Simulation summary

At the r2SCAN+rVV10 and r2SCAN level, ZrHfSeS5 (Pm) shows an elastic constant (C46) of 2.0 GPa.

At the r2SCAN+rVV10 level, SnKCl2F (P21/m) shows a mean Bader basin volume (K) of 19.8 Å³, a mean Bader basin volume (Sn) of 21.5 Å³, a mean Bader basin volume (Cl) of 31.8 Å³ and a mean Bader basin volume (F) of 15.5 Å³.

At the r2SCAN meta-GGA level, silver palladium fluoride (Ag3PdF6) (P21/c) shows an elastic constant (C11) of 73.9 GPa, an elastic constant (C12) of 75.6 GPa, an elastic constant (C13) of 49.5 GPa, an elastic constant (C22) of 98.2 GPa, an elastic constant (C23) of 58.8 GPa and an elastic constant (C33) of 72.1 GPa.

At the a photodiode's simulation (drift-diffusion, with HSE06's gap and AMSET on r2SCAN's bands) level, strontium gallium nitride (Sr3Ga2N4) (Pnna) shows a bandwidth-efficiency product of 0.00 GHz and a quantum efficiency at 470 nm of 0.00 %.

At the r2SCAN meta-GGA level, BaPtCd2 intermetallic (Cmcm) shows a permittivity at 633 nm (ε1) of -3.0 and a permittivity at 633 nm (ε2) of 18.

According to r2SCAN+U, NiGeB2O6 (R-3) (remark: without scattering by spins) has a lattice thermal conductivity along a at 300 K by the Boltzmann equation in r2SCAN+U of 23.83 W/(m K), a lattice thermal conductivity along b at 300 K by the Boltzmann equation in r2SCAN+U of 23.83 W/(m K), a lattice thermal conductivity along c at 300 K by the Boltzmann equation in r2SCAN+U of 17.50 W/(m K), a lattice thermal conductivity in its best direction at 300 K by the Boltzmann equation in r2SCAN+U of 23.83 W/(m K) and a mean lattice thermal conductivity with one isotope of each element at 300 K by the Boltzmann equation in r2SCAN+U of 22.50 W/(m K).

According to r2SCAN+rVV10 with HSE06 band edges, a vanadium self-interstitial in vanadium oxide (V2O5) (C2/m) (remark: further charges may be stable) has a transition level above valence band (+5/+3) of 1.75 eV, a transition level below conduction band (+5/+3) of 1.39 eV, a transition level above valence band (+3/+2) of 1.97 eV and a transition level below conduction band (+3/+2) of 1.17 eV.

According to r2SCAN+rVV10, rubidium silver sulfide (RbAgS3) (C2/c) has a nearest neighbours (S–S) of 2.11 Å, a nearest neighbours (Ag–S) of 2.38 Å and a nearest neighbours (Rb–S) of 3.33 Å.

At the r2SCAN-L level, Zr4CrAlN2 (P-6m2) (remark: doubtful) shows a density of states within about 0.2 eV of the Fermi level of 1.179 states/eV per atom.

According to r2SCAN+U, KVS2O8 (C2/m) has a mean spins with what they induce (V) of 2 μB.

At the r2SCAN+rVV10 level, HfK2Te2Cl (P-3m1) shows a volume of 30.2 Å³/atom.

According to r2SCAN meta-GGA, Ti6PdSe2 (P-62m) has an absorption of a small sphere in water (400 to 700 nm) of 14 μm²/μm³ and an absorption of a small sphere in water (700 to 1350 nm) of 3.8 μm²/μm³.

At the r2SCAN meta-GGA level, Mn6FeRu intermetallic (Cmmm) shows a unscreened plasma energy of free electrons of 2.78 eV, a least unscreened plasma energy over polarisations of 2.25 eV, a lowest plasmon of 12.39 eV, a sunlight absorbed by an opaque piece of 42 %, a daylight through a 10 nm film of 15 % and a width of hyperbolic range of 0.00 eV.

At the r2SCAN meta-GGA level, MgCoIn5 intermetallic (P4/mmm) shows a log moment slope with log volume of 3.53 and a hydrostatic bulk modulus of 55.8 GPa.

At the r2SCAN meta-GGA level, KHC4O4Cl2 (P1) (remark: signs depend on the cell's orientation) shows a piezoelectric strain coefficient (d11) of -0.4 pC/N, a piezoelectric strain coefficient (d12) of -0.8 pC/N, a piezoelectric strain coefficient (d13) of 0.8 pC/N, a piezoelectric strain coefficient (d14) of -1.6 pC/N, a piezoelectric strain coefficient (d15) of -7.8 pC/N and a piezoelectric strain coefficient (d16) of -1.2 pC/N.

According to PET-OMat-S (machine-learned potential), CdY2Cu2 intermetallic (P4/mbm) has an energy of formation of -0.34 eV/atom.

According to HSE06+SOC, electrons as charge carriers in ordered CdTe0.875Se0.125 (F-43m) has a highest power factor over relaxation time (300 K) of 1.3 ×10¹⁰ W/(m K² s), a highest power factor over relaxation time (600 K) of 3.4 ×10¹⁰ W/(m K² s) and a highest power factor over relaxation time (900 K) of 6.2 ×10¹⁰ W/(m K² s).

According to DFT (PBEsol), Rb3TcH6 (Fm-3m) has a volume of 17.0 Å³/atom.

According to r2SCAN with HSE06 band edges, As vacancy in CuPt-ordered GaAlAs2 (R3m) (site 3a at 0 0 0.62, in the growth that favours it most) (remark: further charges may be stable) has a formation energy with Fermi level at valence band top (charge -3) of 6.86 eV.

According to r2SCAN meta-GGA, TiTaMoIr intermetallic (F-43m) has a phonon-limited resistivity at 300 K of 11.1 μΩ cm.

According to r2SCAN meta-GGA, strontium palladium platinum silicide (SrPdPtSi2) (I-4m2) has an interband ε2 (0.5 eV) of 54, an interband ε2 (0.75 eV) of 48, an interband ε2 (1 eV) of 27, an interband ε2 (1.25 eV) of 17, an interband ε2 (1.5 eV) of 11 and an interband ε2 (2 eV) of 8.8.

At the r2SCAN+rVV10 shifted to the HSE06 gap level, lead yttrium uranium sulfide (Pb2YUS6) (R3) shows a refractive index at 589 nm (across c) of 3.01 and a refractive index at 589 nm (along c) of 2.87.

At the r2SCAN meta-GGA level, thallium barium rhenium nitride (TlBa2ReN4) (P21/m) shows an energy above hull of 0.0 meV/atom, a cohesive energy of 4.87 eV/atom, a density of 7.45 g/cm³ and a formation energy with spin-orbit coupling of -0.738 eV/atom.

At the r2SCAN meta-GGA level, hafnium cobalt silicide (HfCoSi) (Cmcm) shows an interband ε2 (3 eV) of 12 and an interband ε2 (5 eV) of 8.2.